First-principles data

La4Ni2Zn3 in P2/m / r²SCAN (remark: metallic, and in good metals electrons carry most of the heat) / B/G ratio: 2.35 / compressional wave velocity: 3.41 km/s / shear sound velocity: 1.78 km/s / average acoustic velocity: 1.99 km/s / Debye temperature θD: 207 K / theoretical minimum κL: 0.47 W/(m·K)
Al3GaIn2P6 in P3m1, Pb on the In site (Pb_In) (site 1 of 2), 1 out of 6 / LAK (remark: doubtful) / cell spin magnetic moment: 1 μB
K4Sr2SnP4 in Cc / r2SCAN+rVV10 shifted to the HSE06 gap / computed absorption threshold measured from the band-gap energy: 0.13 eV / direct absorption edge (α = 10 μm⁻¹): 2.63 eV / direct optical absorption coefficient α at λ = 589 nm: 5.1 per μm / maximum theoretical PV efficiency for a 0.5-micrometer-thick absorber (direct absorption only): 27.0 %
amorphous Zr50La38Si12 oxide / r2SCAN+rVV10 (remark: a learned potential made the glass) / Cahill-Pohl minimum thermal conductivity at room temperature: 0.92 W/(m·K) / glass-limit thermal conductivity from Cahill's formula for T ≫ ΘD: 1.0 W/(m·K) / longitudinal acoustic (LA) sound velocity vLA: 5.39 km/s / vT: 2.76 km/s
Ga2Pd9Sb in P4/mmm / r²SCAN / optical dielectric constant (real part, 633 nm): -7.9 / imaginary part of the relative permittivity at 633 nm: 31
Ca2NaO6Pu in P21/c / r²SCAN / hole effective mass at 2° from the c axis: 2.0 m_e / hole effective mass along the b axis: 4.5 m_e / hole mass 2° off the bc-plane normal: 14 m_e
BiGaO6Te in P312 / HSE / average volume per atom: 13 Å³ per atom
amorphous SiC:H (44 at.% Si, 21 at.% C and 35 at.% H, mass density 1.864 g cm⁻³) / r2SCAN+rVV10 (remark: a learned potential made the glass; the alloy has partly unmixed) / mean Z*_C: -2.40 e / mean Z*_H: -0.48 e / mean Z*_Si: 1.53 e
Ca2InRh4Sn3 in P-4m2 / r²SCAN / unscreened plasma frequency: 3.86 eV / vF,rms: 5.12 ×10⁵ m/s / bulk resistivity × electron mean free path: 18.0 ×10⁻¹⁶ Ω m² / ωp,min: 3.37 eV / ωp,max: 4.08 eV / ρ × λ (best axis): 15.6 ×10⁻¹⁶ Ω m²
CaIn2O6Ti in R3 / r²SCAN / r²SCAN bandgap excluding SOC: 3.37 eV
Mg2P2Se6 in R-3, As on the Se site (As_Se) / r2SCAN+rVV10 with HSE06 band edges / PL FWHM (300 K, electron capture, initial charge 0): 0.36 eV
S7Ti6 in Pmm2 / r2SCAN+rVV10 / ρ_calc: 4.22 g cm⁻³ / E_coh: 5.52 eV/atom / density of states at the Fermi energy: 0.129 per eV per atom